Computed values

| compound | space group | functional | result |
|---|---|---|---|
| Si8C6SnGe | Pm | PBEsol | unit cell volume 202.6 Å³; number of atoms in the cell 16 |
| In2Pt2YLi3 | P-4m2 | PBEsol | unit-cell volume 139.8 Å³; number of formula units Z 1; volume per atom 17.47 Å³ |
| Hf8Si | I4/mmm | r²SCAN | conventional cell volume (Z = 2) 376.2 Å³ |
| TiAg4GeSe2Te4 | Cm | PBEsol | conventional cell volume (Z = 2) 673.8 Å³ |
| Ta2Nb | P-3m1 | r²SCAN | volume of the conventional unit cell 54.13 Å³; number of atoms in the cell 3 |
| PtSr2Ge | R3m | HSE06 | cell volume V (hexagonal axes) 416.1 Å³; number of atoms in the cell 12 |
| RhCoTi2 | Fm-3m | r²SCAN | unit cell volume (Z = 4) 226.4 Å³ |
| Ga4Ti3 | I4/mmm | r²SCAN | unit cell volume (Z = 2) 223.7 Å³; volume per atom 15.98 Å³ |
| SrRhGa | P4/nmm | LDA | conventional cell volume (Z = 2) 133.3 Å³ |
| lithium zirconate | Cmmm | PBEsol | unit cell volume (Z = 2) 128.0 Å³ |
| Sn4AuAg | P4/mmm | PET-OMat-S (machine-learned potential) | unit cell volume (6 atoms) 156.7 Å³; volume per atom 26.12 Å³ |
| AuMg | P42/mmc | r²SCAN | cell volume 139.6 Å³; number of atoms in the cell 8 |